* MoTe2 [P63/mmc], at: M: a learned potential, harmonic, at constant volume, without any electrons' part, on a structure that the potential relaxed and DFT didn't lattice specific heat C_v at 298 K (harmonic phonons, ML potential) 70.5 J/(mol K)
* AlBiK [C2/m, monoclinic]: PET-MAD, harmonic, at constant volume, on a structure that the potential relaxed and DFT didn't lattice specific heat C_v at 298 K (harmonic phonons, ML potential) 71.4 J/(mol K)
* Nb2O5Sr [P2/m, monoclinic]: PET-MAD, harmonic, at constant volume, on a structure that the potential relaxed and DFT didn't lattice specific heat C_v at 298 K (harmonic phonons, ML potential) 161.6 J/(mol K)
* I2OW [Pmmn, orthorhombic]: PET-MAD, harmonic, at constant volume, on a structure that the potential relaxed and DFT didn't lattice specific heat C_v at 298 K (harmonic phonons, ML potential) 90.4 J/(mol K)
* Cu3Li2Na3O12Ti4 [C2/m, monoclinic]: a learned potential, harmonic, at constant volume, without any electrons' part, on a structure that the potential relaxed and DFT didn't lattice specific heat C_v at 298 K (harmonic phonons, ML potential) 461 J/(mol K)
* TiSnF6 [P1]: a learned potential, harmonic, at constant volume, on a structure that the potential relaxed and DFT didn't lattice specific heat C_v at 298 K (harmonic phonons, ML potential) 167.2 J/(mol K)
* PbFe2O4 [Pnma]: a learned potential, harmonic, at constant volume, without any electrons' part, on a structure that the potential relaxed and DFT didn't lattice specific heat C_v at 298 K (harmonic phonons, ML potential) 144.2 J/(mol K)
* Cd4AlPTe4 [P21]: PET-MAD, harmonic, at constant volume, on a structure that the potential relaxed and DFT didn't lattice specific heat C_v at 298 K (harmonic phonons, ML potential) 236 J/(mol K)